DFT results

Ti2CoCu (P4/mmm) by PET-OMat-S (machine-learned potential) => unit cell volume (4 atoms) 55.27 Å³, volume per atom 13.82 Å³
Zn2SeTe (P-4m2, #115) by r2SCAN+D3(BJ) => unit cell volume 100.7 Å³, number of formula units Z 1
K2Na4BiSb (P-6m2, #187) by r2SCAN+rVV10 => unit cell volume (8 atoms) 277.8 Å³
HfZr3Ni4Ga2Sb2 (C2, #5) by SevenNet-l3i5 (machine-learned potential) => unit cell volume 447.1 Å³, number of atoms in the cell 24, volume per atom 18.63 Å³
NbReSe4 (Pm) by HSE06+D3(BJ) => unit cell volume (Z = 1) 114.9 Å³
CaAl2Si2-type BaCd2As2 (P-3m1, #164) by DFT-PBE => unit cell volume (5 atoms) 142.1 Å³
Co3CuAl2 (P3m1, #156) by DFT-PBEsol => unit cell volume (Z = 1) 69.97 Å³
9R-zinc sulfide by DFT-HSE06 => unit cell volume (hexagonal axes, 18 atoms) 359.5 Å³
Li8ZrW6N12 (C2/m, #12) by DFT-r2SCAN => unit cell volume (54 atoms) 496.8 Å³
CoCN2 (R-3m) by PET-OMat-S (machine-learned potential) => unit cell volume (hexagonal axes) 109.2 Å³, number of atoms in the cell 12, volume per atom 9.096 Å³
Cl2O·H2O (Imm2, #44) by r2SCAN+D4 => unit cell volume 232.8 Å³, number of atoms in the cell 12
ilmenite-type zinc metagermanate (R-3, #148) by PET-OMat-S (machine-learned potential) => unit cell volume (hexagonal axes) 310.2 Å³, number of atoms in the cell 30
ordered Hf0.5Ti0.5Te2 (P2/m, #10) by HSE06+D3(BJ) => unit cell volume (6 atoms) 157.4 Å³
Ba2LaNbO6 (C2/m) by MACE-MPA-0 (machine-learned potential) => unit cell volume (20 atoms) 333.5 Å³, volume per atom 16.67 Å³
TiNi2 (Fd-3m, #227) by DFT-r2SCAN => unit cell volume (24 atoms) 293.8 Å³
Ca3Ga2N4 (C2/c) by DFT-PBE => unit cell volume (Z = 4) 505.2 Å³
half-Heusler TiPtGe (F-43m, #216) by LAK => unit cell volume (Z = 4) 216.0 Å³
TiPt (P21/m, #11) by DFT-r2SCAN => unit cell volume (Z = 2) 62.00 Å³
Hf4C3Sb (P63/mmc) by r2SCAN+rVV10 => unit cell volume (Z = 2) 235.4 Å³
AgCuAl2Te4 (I-42m, #121) by SOGGA => unit cell volume (16 atoms) 448.2 Å³
Fe2AlB2 MAB phase by DFT-r2SCAN => unit cell volume 90.50 Å³, number of atoms in the cell 10
WReTe4 (Pmmn, #59) by rev-vdW-DF2 => unit cell volume (12 atoms) 309.6 Å³
Ag2Ga2SSe3 (P3m1) by PBE+D3(BJ) => unit cell volume 196.3 Å³, number of atoms in the cell 8, volume per atom 24.53 Å³
dibarium silicide (Pnma, #62) by DFT-PBEsol => unit cell volume (Z = 4) 434.8 Å³